Computed values

We ran TM on Mo3RhPt2 (P4/mmm) and found that its unit-cell volume (6 atoms) is 89.03 Å³.
When SrZn2O3 (Cmmm) is calculated with PBEsol, the unit-cell volume (12 atoms) is 164.9 Å³.
We ran r2SCAN+rVV10 on FrCs2AgAt4 (Cm) and found that its conventional cell volume is 784.0 Å³ and its number of formula units Z is 2.
When Na2SrSnBr6 (R3) is calculated with r2SCAN+SOC, the cell volume V (hexagonal axes, Z = 3) is 997.2 Å³.
We ran HSE06+D3(BJ) on 1T-NbTe2 (P-3m1) and found that its cell volume is 71.82 Å³, its number of formula units Z is 1 and its volume per atom is 23.94 Å³.
We ran r2SCAN+U on TiNb2O4 (Amm2) and found that its cell volume is 1342 Å³, its number of atoms in the cell is 112 and its volume per atom is 11.98 Å³.
We ran r²SCAN on CdTi3Sn2W3O18 (P-1) and found that its cell volume is 658.8 Å³ and its number of formula units Z is 2.
We ran CAM-B3LYP+SOC on Ga5AlAs4Sb2 (P3m1) and found that its cell volume (Z = 1) is 297.2 Å³ and its volume per atom is 24.77 Å³.
We ran MACE-MPA-0 (machine-learned potential) on LaY2Lu3O9 (Cm) and found that its volume of the unit cell (30 atoms) is 418.0 Å³.
We ran RPBE on Gd2CuO4 (I4/mmm) and found that its volume of the conventional unit cell (14 atoms) is 188.7 Å³.
When fluorite-type AuIn2 is calculated with revTPSS, the unit cell volume (12 atoms) is 279.6 Å³ and the volume per atom is 23.30 Å³.
When KNaPaTe3 (P21/m) is calculated with r2SCAN+rVV10, the conventional cell volume (Z = 2) is 420.4 Å³.